According to DFT (PBE), corundum-type indium oxide (remark: doubtful) has a static dielectric constant of 13.8.
At the r2SCAN meta-GGA level, AlCCa2Co2 (Immm, orthorhombic) shows a magnetic moment of 0.00 μB/atom.